Simulation summary

crystal & space group & functional & remark & result \\
\hline
RuPrGe & P4/nmm & PET-OMat-S (machine-learned potential) & - & unit cell volume (Z = 2) 130.4 Å³ \\
La3YP4 & Cmmm & r2SCAN+rVV10 & - & unit cell volume 423.0 Å³; number of formula units Z 2; volume per atom 26.44 Å³ \\
Pt$_{3}$LiB & P-62m & r²SCAN & - & unit cell volume 206.5 Å³; number of formula units Z 3 \\
TiWS$_{2}$Se$_{2}$ & P3m1 & PBE+D3(BJ) & - & unit cell volume (Z = 1) 114.4 Å³ \\
InBr & Cmcm & r2SCAN+U & - & unit cell volume 260.3 Å³; number of formula units Z 4; volume per atom 32.54 Å³ \\
Ga$_{2}$ZnPdLa & I-4m2 & GGA-PBEsol & - & unit cell volume 190.8 Å³; number of atoms in the cell 10 \\
La$_{3}$MgO & Pm-3m & WC & - & unit cell volume 129.3 Å³; number of formula units Z 1 \\
hcp Al & P63/mmc & GGA-PBEsol & - & unit cell volume 32.65 Å³; number of atoms in the cell 2; volume per atom 16.33 Å³ \\
Ag$_{2}$GeO$_{3}$ & Cmc2$_{1}$ & SevenNet-l3i5 (machine-learned potential) & - & unit cell volume 362.9 Å³; number of atoms in the cell 24; volume per atom 15.12 Å³ \\
Zn$_{5}$Ca & P6/mmm & r²SCAN & - & unit cell volume (Z = 1) 102.1 Å³ \\
HfTi3P2 & I4mm & r²SCAN & - & unit cell volume (12 atoms) 184.7 Å³ \\
Pd$_{3}$Se$_{4}$ & C2/m & r2SCAN+D3(BJ) & - & unit cell volume (14 atoms) 270.8 Å³ \\
C$_{10}$H$_{10}$Cl$_{4}$N$_{2}$Zn & P2$_{1}$/c & rVV10 & - & unit cell volume 1328 Å³; number of formula units Z 4 \\
Mo$_{3}$N$_{2}$ & R-3c & r²SCAN & - & unit cell volume (hexagonal axes) 339.9 Å³; number of formula units Z 6 \\
Cu$_{4}$C$_{4}$N$_{4}$Se$_{3}$S & R3m & PET-OMat-S (machine-learned potential) & - & unit cell volume (hexagonal axes) 934.7 Å³; number of atoms in the cell 48 \\
Ru$_{5}$Nb$_{4}$Ta & P2/m & r²SCAN & - & unit cell volume 158.0 Å³; number of formula units Z 1 \\
Rb$_{2}$GeI$_{2}$Cl$_{4}$ & I4/mmm & r2SCAN+rVV10 & - & unit cell volume (Z = 2) 562.7 Å³; volume per atom 31.26 Å³ \\
SrTe$_{3}$O$_{8}$ & P4$_{2}$/m & r²SCAN & - & unit cell volume 319.9 Å³; number of formula units Z 2; volume per atom 13.33 Å³ \\
Au2InGa & P21/m & r2SCAN+rVV10 & - & unit cell volume (8 atoms) 154.1 Å³; volume per atom 19.26 Å³ \\
CoFe7 & Fm-3m & rVV10 & doubtful & unit cell volume 344.1 Å³; number of formula units Z 4 \\
AlCo$_{2}$Ta$_{2}$As & I-42d & vdW-DF2 & - & unit cell volume 399.5 Å³; number of formula units Z 4 \\
In$_{8}$AuNi$_{3}$ & Pm-3m & DFT-LDA & - & unit cell volume (Z = 1) 233.2 Å³ \\
ZrHfCSb & P-3m1 & r²SCAN & - & unit cell volume 141.4 Å³; number of atoms in the cell 8 \\
PbMnTeO$_{6}$ & P312 & r²SCAN & not the ground state & unit cell volume (9 atoms) 122.4 Å³ \\
ZrMg$_{4}$ & P-6m2 & r²SCAN & - & unit cell volume 223.6 Å³; number of atoms in the cell 10 \\
InAu & P4/mmm & GGA-PBE & - & unit cell volume (2 atoms) 42.61 Å³ \\
YB & P6/mmm & r2SCAN+rVV10 & - & unit cell volume 68.84 Å³; number of atoms in the cell 4 \\
TiHgCu$_{2}$SSe$_{3}$ & Cm & r²SCAN & - & unit cell volume 360.5 Å³; number of formula units Z 2; volume per atom 22.53 Å³ \\
antifluorite K$_{2}$S & - & GGA-PBEsol & - & unit cell volume (Z = 4) 396.0 Å³ \\
Sn$_{2}$V & P6$_{2}$22 & BEEF-vdW & - & unit cell volume (9 atoms) 182.0 Å³ \\
BeRhB & Pmn2$_{1}$ & r²SCAN & - & unit cell volume (6 atoms) 58.92 Å³; volume per atom 9.820 Å³ \\
C15H16N2O3 & P-1 & r2SCAN+rVV10 & - & unit cell volume (72 atoms) 640.1 Å³ \\